* YAu<sub>4</sub>Ga [P2/m, no. 10]: r2SCAN bandwidth of hyperbolic dispersion 0.00 eV, mean imaginary part of the interband dielectric function from 800 to 2500 nm 54